Simulation summary

1. Ca₂BiTaO₆ in C2/m: SCAN volume of the conventional unit cell 277.6 Å³, number of atoms in the cell 20, volume per atom 13.88 Å³
2. NaOH in R3m: SevenNet-l3i5 (machine-learned potential) unit cell volume (hexagonal axes) 95.18 Å³, number of atoms in the cell 9, volume per atom 10.58 Å³
3. CoNiCu4 in P4/mmm: DFT-HSE06 (remark: doubtful) unit-cell volume 71.46 Å³, number of formula units Z 1
4. BaW₂P₂ in P6̄m2: DFT-r2SCAN volume of the conventional unit cell (15 atoms) 376.5 Å³
5. In4Te3 in Pnnm: revPBE+D3 volume of the unit cell (Z = 4) 871.6 Å³
6. Pu in Fddd: MACE-MPA-0 (machine-learned potential) volume of the unit cell (8 atoms) 141.3 Å³, volume per atom 17.67 Å³
7. Rb2TiO3 in Cmce: DFT-r2SCAN volume of the unit cell 956.2 Å³, number of formula units Z 8
8. YB2 in Cmmm: DFT-PBEsol volume of the conventional unit cell (Z = 2) 70.96 Å³
9. Al₃PAs₂ in Imm2: GFN1-xTB (tight binding) conventional cell volume (Z = 2) 258.0 Å³, volume per atom 21.50 Å³
10. C₂H₇O₂N₃ in P1̄: r²SCAN+rVV10 cell volume V (28 atoms) 211.7 Å³, volume per atom 7.560 Å³
11. Fe₆Ge₅ in C2/m: DFT-r2SCAN volume of the unit cell (44 atoms) 579.5 Å³
12. RuPtRhAl in F4̄3m: DFT-r2SCAN volume of the unit cell (16 atoms) 227.6 Å³, volume per atom 14.22 Å³
13. CaLaPTe in R3m: DFT-r2SCAN cell volume (hexagonal axes, 12 atoms) 362.0 Å³
14. Ta10PdAu9N8 in Pmm2: DFT-r2SCAN cell volume (28 atoms) 380.8 Å³
15. In2Al3As4Sb in R3m: DFT-r2SCAN conventional cell volume (hexagonal axes) 789.3 Å³, number of formula units Z 3
16. Y3Ga4Si2 in C2/m: DFT-r2SCAN unit cell volume 359.3 Å³, number of atoms in the cell 18
17. scandium oxide fluoride (ScOF) in R3̄m: DFT-r2SCAN cell volume V (hexagonal axes) 194.6 Å³, number of atoms in the cell 18
18. BaNa₂Y in P4/mmm: DFT-PBEsol unit cell volume 152.5 Å³, number of formula units Z 1
19. KC2N2Br in C2/m: DFT-PBEsol unit-cell volume 290.0 Å³, number of atoms in the cell 12, volume per atom 24.16 Å³
20. PdGa₃Sn in P2₁/m: DFT-r2SCAN volume of the conventional unit cell (10 atoms) 185.9 Å³
21. vacancy-ordered double perovskite cesium chlorostannate: PBEsol+D3 unit-cell volume 1030 Å³, number of formula units Z 4
22. lithium metatantalate (LiTaO₃) in P4/mbm: DFT-PBE cell volume V (Z = 2) 116.2 Å³
23. pyrite-type SiP2 in Pa-3: r²SCAN+rVV10 cell volume (12 atoms) 186.6 Å³
24. Y₄GaAlN₆ in C2/m: PET-OMat-S (machine-learned potential) cell volume V 313.8 Å³, number of formula units Z 2
25. Mo₅SiC₄ in P6̄m2: DFT-r2SCAN unit cell volume (Z = 1) 112.0 Å³
26. C10H10Cl2N2O in P-1: r²SCAN+rVV10 unit cell volume 534.0 Å³, number of formula units Z 2
27. Cs₂BF₃(BF₄)₂ in C2: DFT-PBEsol unit cell volume 674.9 Å³, number of atoms in the cell 32
28. Pb2SeTe in R3m: SevenNet-l3i5 (machine-learned potential) conventional cell volume (hexagonal axes) 516.4 Å³, number of atoms in the cell 12
29. trirutile zinc tantalate: PET-OMat-S (machine-learned potential) cell volume V 213.6 Å³, number of formula units Z 2
30. Pt₂Ni₂GeSi₃ in Pm: PET-OMat-S (machine-learned potential) cell volume V 113.2 Å³, number of atoms in the cell 8
31. WPt₄Ag₃ in I4/mmm: DFT-PBEsol unit cell volume (16 atoms) 249.8 Å³, volume per atom 15.61 Å³
32. Li₃Nb₃FeOs₂Sn₃ in Imm2: MACE-MPA-0 (machine-learned potential) unit-cell volume (Z = 2) 367.6 Å³